First-principles data

amorphous Zr0.6Ga0.4O1.1N0.47 on 4H-SiC by r2SCAN with hybrid band edges (remark: a learned potential made the glass) → valence band discontinuity ΔE_v (positive if higher in 4H-SiC) 1.102 eV
Sr2Ni3PtSn4 [P-4m2] by r2SCAN → Ni–Sn nearest-neighbor distance 2.58 angstrom, Pt–Sn nearest-neighbor distance 2.63 angstrom, Sr–Sn nearest-neighbor distance 3.41 angstrom
ZrMn2Pt9 [P4/mmm] by r2SCAN → DOS at the Fermi level 0.73 per eV per atom
tetragonal Al8Cu4U [I4/mmm, no. 139] by r2SCAN → total magnetic moment per atom 0.0 μ_B/atom
TiVMn2 [Fm-3m] by r2SCAN → ρ_calc 6.64 g/cm^3
orthorhombic HgZnMg2Te4 [Amm2, no. 38] by PET-MAD-S 1.6 (machine-learned potential) → enthalpy of formation -0.7 eV atom⁻¹
orthorhombic Ir4Sc3Si4 [Immm, no. 71] by r2SCAN → real part of the dielectric function at 633 nm 5.8, imaginary permittivity ε″ at 633 nm 17
monoclinic boron carbide (B4C) [Cm, no. 8] by r2SCAN → stiffness matrix element C46 36.0 GPa